formula & symmetry & system & theory & result \\
\hline
KPdSn & C2/m & - & DFT (r2SCAN) & mean Bader charge (K) 0.74 e; mean Bader charge (Pd) -0.70 e; mean Bader charge (Sn) -0.04 e \\
ZnIn2Te2Se2 & C2 & at 300 K & r2SCAN+rVV10 & lattice thermal conductivity (a) 4.9 W/(m K); lattice thermal conductivity (b) 3.9 W/(m K); lattice thermal conductivity (c) 4.2 W/(m K) \\